Computed values

Calculations on TiCrNb16 in C2/m with MACE-MPA-0 (machine-learned potential) yield a wavenumber of the lowest-lying optical phonon at the Brillouin zone centre (negative if imaginary) of 101.5 cm^-1.
Calculations on a FeAu4(001) slab in I4/mmm, No. 139 (9.9 Å film) with GGA-PBEsol yield a work function φ of 5.2 eV.
Calculations on Pu2SiO5 in C2/c, No. 15 with r²SCAN+U yield an energy above hull (E_hull) of 0.0 meV/atom and a mass density of 8.25 g/cc.
Calculations on Cu3TeO3F3 in R3 with SevenNet-0 (machine-learned potential) yield a wavenumber of the lowest-lying optical phonon at the Brillouin zone centre (negative if imaginary) of -30.81 cm^-1.
With r²SCAN, we obtain for KRb3Sr4As4 in I4mm, No. 107 a directionally averaged hole effective mass (harmonic mean) of 0.893 m_e and a maximum phonon frequency at Γ (simulation cell) of 168.5 cm^-1.
With r²SCAN, we obtain for NbMoS3 in P2_1/m, No. 11 a formation energy of -1.1 eV/atom.
Calculations on Ca2Pd2Ga in Immm, No. 71 with r²SCAN yield a single-crystal elastic constant C11 of 134 GPa, a single-crystal elastic constant C12 of 63.9 GPa, a single-crystal elastic constant C13 of 46.0 GPa, a single-crystal elastic constant C22 of 133 GPa, a single-crystal elastic constant C23 of 30.2 GPa and a single-crystal elastic constant C33 of 90.5 GPa.
Calculations on a Zr(La) center in Ba2LaSbO6 in R-3, No. 148 with DD-RSH-CAM yield a (−1/+1) level relative to the valence band maximum of 5.29 eV, a (−1/+1) level's depth below the conduction band minimum of 1.95 eV, a (−3/−1) level relative to the valence band maximum of 5.37 eV and a (−3/−1) level's depth below the conduction band minimum of 1.87 eV.